Simulation summary

1. tetragonal Ga2InLa (space group P4/mmm): DFT (r2SCAN) bare intraband plasma frequency ħω_p 5.86 eV, smallest principal value of unscreened ħω_p 5.54 eV, lowest plasmon energy ħω_pl 12.81 eV, plasmonic figure of merit −ε′/ε″ at 633 nm 0.80, solar energy absorption of an opaque layer 27 %, VLT (10 nm film) 19 %
2. rhombohedral Cu4Ga2Sc (space group R-3m): DFT (r2SCAN) bare intraband plasma frequency ħω_p 5.59 eV, smallest principal value of unscreened ħω_p 4.98 eV, lowest plasmon energy ħω_pl 14.28 eV, plasmonic figure of merit −ε′/ε″ at 633 nm 1.4, solar energy absorption of an opaque layer 29 %, VLT (10 nm film) 41 %
3. cubic Mn4RuTa (space group F-43m): DFT (r2SCAN) bare intraband plasma frequency ħω_p 2.05 eV, lowest plasmon energy ħω_pl 9.86 eV, solar energy absorption of an opaque layer 39 %, VLT (10 nm film) 13 %, interband ε2 averaged over 800–2500 nm 46
4. TiPd6Ag (space group P4/mmm): DFT (r2SCAN) bare intraband plasma frequency ħω_p 4.38 eV, smallest principal value of unscreened ħω_p 4.04 eV, lowest plasmon energy ħω_pl 8.24 eV, plasmonic figure of merit −ε′/ε″ at 633 nm 0.14, solar energy absorption of an opaque layer 35 %, VLT (10 nm film) 12 %